First-principles data

We ran r2SCAN on Mo₅Ge₃C (P6₃/mcm) and found that its cell volume V (Z = 2) is 252.4 Å³.
When BaNiZn (Pnma) is calculated with PBE, the cell volume V (Z = 4) is 292.2 Å³.
When TiTe₂ (R3̄m) is calculated with r2SCAN+rVV10, the cell volume V (hexagonal axes, 9 atoms) is 254.2 Å³ and the volume per atom is 28.25 Å³.
We ran BLYP on Ag₃Bi (Pm3̄m) and found that its cell volume V (4 atoms) is 90.36 Å³.
When HfTi3C2N2 (R-3m) is calculated with OFR2, the cell volume V (hexagonal axes) is 247.7 Å³ and the number of formula units Z is 3.
We ran PBEsol on Au₃In₄Sn (P4mm) and found that its cell volume V is 173.6 Å³, its number of formula units Z is 1 and its volume per atom is 21.70 Å³.
We ran r2SCAN+rVV10 on NaCrSi2O6 (C2/c) and found that its cell volume V (Z = 4) is 415.6 Å³.
When EuAg₂GeSi (I4mm) is calculated with PBEsol, the cell volume V (Z = 2) is 192.4 Å³ and the volume per atom is 19.24 Å³.
We ran PBEsol on Ti₂IrPtGe₂ (P4̄m2) and found that its cell volume V is 103.1 Å³, its number of formula units Z is 1 and its volume per atom is 17.18 Å³.
We ran PBE on CaCeS₂ (R3̄m) and found that its cell volume V (hexagonal axes) is 282.1 Å³, its number of atoms in the cell is 12 and its volume per atom is 23.51 Å³.
When SnGeSe2 (Pmc21) is calculated with rev-vdW-DF2, the cell volume V is 203.4 Å³ and the number of atoms in the cell is 8.
We ran r2SCAN+rVV10 on LaNI (C2/m) and found that its cell volume V is 318.8 Å³ and its number of formula units Z is 4.
We ran r2SCAN+rVV10 on ScPbPI₂ (P6̄m2) and found that its cell volume V (5 atoms) is 196.3 Å³.
We ran AM05 on ZrSi₅N₈ (R3̄m) and found that its cell volume V (hexagonal axes, Z = 3) is 386.7 Å³.
We ran PBEsol on Cd₄SnO₅ (I4/mmm) and found that its cell volume V is 272.5 Å³ and its number of formula units Z is 2.
We ran r2SCAN on Cd₂SeTe (P3m1) and found that its cell volume V is 128.1 Å³ and its number of atoms in the cell is 4.
We ran optPBE-vdW on ScGe₂BiTe₅ (R3m) and found that its cell volume V (hexagonal axes, Z = 3) is 864.8 Å³.
We ran r2SCAN on TaNiCo₂ (P4/mmm) and found that its cell volume V (Z = 1) is 47.46 Å³.
We ran WC on Cd₂ZnSe₃ (P3m1) and found that its cell volume V is 157.2 Å³ and its number of atoms in the cell is 6.
When In₆P₃BiSb₂ (P3m1) is calculated with PET-MAD-S 1.6 (machine-learned potential), the cell volume V (12 atoms) is 367.1 Å³.
When Cd₃STe₂ (P1) is calculated with PET-OMat-S (machine-learned potential), the cell volume V (Z = 2) is 349.0 Å³ and the volume per atom is 29.08 Å³.
We ran PBEsol on Ba₂Cu₂HfS₅ (C2/m) and found that its cell volume V is 424.7 Å³ and its number of formula units Z is 2.
We ran r2SCAN on chalcopyrite CuGaSe2 (I-42d) and found that its cell volume V is 349.8 Å³ and its number of formula units Z is 4.
When Bi₆Se₄S₂Te₃ (C2/m) is calculated with PET-MAD-S 1.6+D3(BJ) (machine-learned potential), the cell volume V is 903.3 Å³ and the number of atoms in the cell is 30.